Calculated properties

Crystal  Symmetry  Functional  Adsorption energy of COOH by HSE06 [eV]  Adsorption energy of HCOO by HSE06 [eV]  Adsorption energy of COOH less that of HCOO by HSE06 [eV]
orthorhombic Sr3Au3Al2 (001) surface  Cmcm  the study of adsorption in HSE06 (starting from r2SCAN's structures)  -1.75  -3.10  1.346